Calculated properties

[r2SCAN+rVV10] Cs3Au3Bi2 (space group R-3m): m* of holes parallel to the (001) plane = 0.63 mₑ, hole effective mass along c = 0.47 mₑ
[SevenNet-0 (machine-learned potential)] 6R-tantalum disulfide (space group R3m), In-for-Ta substitution (site 1 of 2), substituted fraction x = 1/8 (remark: doubtful: it includes the strain energy of another functional's geometry): ΔE_sub = 2.54 eV
[rVV10] PtTeBr2 (space group P21/m) (remark: without LO-TO splitting): maximum zone-center phonon frequency (no LO-TO splitting) = 202 cm^-1
[r2SCAN] Ba7In3O2 (space group Cmmm): stiffness coefficient c11 = 53.5 GPa, stiffness coefficient c12 = 22.5 GPa, stiffness coefficient c13 = 26.2 GPa, stiffness coefficient c22 = 51.6 GPa, stiffness coefficient c23 = 20.4 GPa, stiffness coefficient c33 = 53.1 GPa
[PBEsol] Ni2CuGa (space group P4/mmm): volume = 11.3 Å³ per atom
[r2SCAN] kesterite Ag2ZnGeS4 (space group I-4), (110) surface, ending in half a plane of AgZn over S: vertical relaxation of surface zinc (negative towards the centre of the slab) = -1.00 Å, vertical relaxation of surface silver (negative towards the centre of the slab) = -0.70 Å
[r2SCAN] Zr4Pt2O (space group I4/mmm): calculated energy gap including spin-orbit interaction = 0.00 eV
[HSE06] Ag2TeO3 (silver tellurite) (space group P21/c), Ag-on-Te antisite: ε(3−/2−) − Ev = 1.66 eV, Ec − ε(3−/2−) = 1.46 eV